Computed values

Crystal, Space group, System, Method, Remark, Number of unpaired electrons outside 4f shells in charge state +1, Number of unpaired electrons outside 4f shells in charge state 0
Zn2TiO4, P4322, "Pr on Zn's site, site 4c at 0.25 0.25 0.62", r2SCAN with HSE06 band edges, further charges may be stable, 0.00, 1
Mg2TeSe, "Cm, No. 8", "Pm substituting for Mg (PmMg), on the 2a site, fractional coordinates 0.75, 0, 0.21", r2SCAN+rVV10 with HSE06 band edges, further charges may be stable, 0.00, 1
diopside (CaMgSi2O6), -, Pr substituting for Ca (PrCa), r2SCAN with HSE06 band edges, -, 0.00, 1
NdMoO4Br, "P-1, No. 2", "Zr substituting for Nd (ZrNd), 2i Wyckoff site with reduced coordinates (0.1, 0.36, 0.23)", r2SCAN with HSE06 band edges, further charges may be stable, 0.00, 1